We ran r2SCAN meta-GGA on RhTa5 (P4/mmm) and found that its volume of the conventional unit cell is 103.5 Å³ and its number of formula units Z is 1. When Ge2Pt (Pnnm) is calculated with r²SCAN+rVV10, the conventional cell volume (6 atoms) is 105.1 Å³.